First-principles data

With r2SCAN+rVV10, we obtain for NbSeI (space group R3m) a magnetic moment of 0.17 μ_B/atom.
With DFT (r2SCAN), we obtain for Co2LiSc4 (space group R-3m) (remark: doubtful: it relaxed to a cell whose proportions differ from the given one's by over 8%; without LO-TO splitting) a highest Γ-point phonon frequency of 439 cm^-1.
With DFT (r2SCAN), we obtain for CoCu8Pt4Ru (space group P2/m) a magnetic moment of 0.18 μ_B/atom.
With hybrid DFT (HSE06), we obtain for AgInCr4Se8 (space group F-43m) an ε∞ of 9.52, a real part of the refractive index of 3.09, a refractive index anisotropy (Δn) of 0.000, a R (below Eg) of 0.261 and an electronic polarisability of 55.3 Å³ per formula unit.
Calculations on S on Sb's site in CuSbS3 (space group R-3) (in the growth that favours it most) with r2SCAN+rVV10 with HSE06 band edges yield a formation energy in the -1 charge state with the Fermi level at the valence band maximum of 2.63 eV.
With BEEF-vdW, we obtain for As2BiLuSbY3 (space group Pm) (remark: doubtful: it includes the strain energy of another functional's geometry) a mixing enthalpy with respect to P2/m Lu4As2SbBi and P2/m Y4As2SbBi of 0.402 meV atom⁻¹.
With r2SCAN+U, we obtain for F4LiTi (space group Cmmm) a magnetic moment of 0.00 μ_B/atom.
With DFT (r2SCAN), we obtain for Al2CoCu2PdTi2 (space group P-4m2) a minimum titanium–cobalt bond distance d_min of 2.56 Å, a minimum titanium–copper bond distance d_min of 2.56 Å, a minimum cobalt–aluminum bond distance d_min of 2.58 Å, a minimum copper–aluminum bond distance d_min of 2.58 Å and a minimum palladium–aluminum bond distance d_min of 2.63 Å.